Q: What does DFT (r2SCAN) give for Li4MoO5 in P-1?
A: The ρ_calc is 3.85 g/cm³, the formation energy ΔEcp relative to the most competing phases is 11 meV atom⁻¹ and the cohesive energy is 4.90 eV atom⁻¹.

Task: estimate the PBE+D3(BJ) result for a 2D slab of WMoAs2I2 in Pm (1 layer).
Answer: cleaving energy 0.59 J m⁻²

Task: estimate the DFT (r2SCAN) result for B33 HfPt in Cmcm.
Answer: Allen-Dynes logarithmic average frequency ωln calculated with the r2SCAN functional 8.5 meV and electron–phonon coupling constant times mean square phonon energy in r2SCAN 44 meV²

Task: estimate the DFT (PBEsol) result for BeTe in F-43m (+0.75% biaxial strain in the (001) plane).
Answer: average high-frequency dielectric constant 7.525, average κL at room temperature 82.03 W/m-K, lattice thermal conductivity perpendicular to the c axis at room temperature 82.34 W/m-K, c-axis lattice thermal conductivity at room temperature 81.43 W/m-K, average lattice thermal conductivity of the isotopically pure crystal at room temperature 168.8 W/m-K and mean long-wavelength refractive index 2.743
As measured, unstrained BeTe (F-43m) has a refractive index of 2.65 (at 589 nm). As measured, unstrained BeTe (zinc blende, F-43m) has an electronic permittivity of 7 (298 K, infrared reflection).

Task: estimate the DD-r2SCANH with spin-orbit coupling result for BaTiF6 in R-3m.
Answer: calculated electronic band gap 9.61 eV

Q: What does PET-MAD-S 1.6 (machine-learned potential) give for PF4Br in P4/nmm?
A: The G_Hill is 7.14 GPa, the VRH-averaged elastic modulus E is 18.22 GPa, the elastic modulus C11 is 23.62 GPa, the elastic modulus C12 is 19.16 GPa, the elastic modulus C13 is 0.99 GPa and the elastic modulus C33 is 33.10 GPa.

Q: What does DFT (r2SCAN) give for Li4FeO5 in I4/m?
A: The calculated electronic band gap is 0.00 eV.

Task: estimate the PBE+D3(BJ) result for a neutral Bi vacancy (site 3 of 4) in Bi2SbTe3 in P3m1 (36-atom cell).
Answer: average outward breathing displacement of the defect's nearest neighbours -0.407 Å and maximum host-atom displacement 0.423 Å

Q: What does DFT (LDA) give for a 2D slab of BiTeI in P3m1 (3 layers)?
A: The cleaving energy is 0.23 J m⁻².

Task: estimate the PET-OMat-S (machine-learned potential) result for HfTa2C3 in P-3m1.
Answer: lowest optical phonon frequency at Γ (imaginary shown as negative) 102.2 1/cm

Q: What does r2SCAN+D4 give for I-Cu2WSe4?
A: The E_form is -0.37 eV atom⁻¹.

Q: What does r2SCAN+rVV10 give for Na5IO6 in C2/m?
A: The magnetization M is 0.00 μB per atom.

Q: What does a fit to the RPA's screening (on r2SCAN's bands) give for Na2Ca3AuSb3 in Amm2?
A: The screening parameter μ is 1.15 Å⁻¹.

Q: What does DFT (PBEsol) give for RuO2 in P42/mnm (remark: without LO-TO splitting)?
A: The top zone-centre optical mode is 715 1/cm.
In the lab, it shows a highest zone-centre phonon of 716 cm⁻¹ (rutile, single crystal, B2g, highest of Raman-active modes only, Raman scattering).

Q: What does DFT (LDA) give for a P_{As}[0] center in K4ZnPAs in R3m (28-atom cell, from the pure elements) (remark: doubtful: it includes the strain energy of another functional's geometry)?
A: The defect formation energy is 0.19 eV.

Task: estimate the DFT (r2SCAN) result for NaGaTe2 in Fdd2.
Answer: r2SCAN electronic dielectric constant 6.61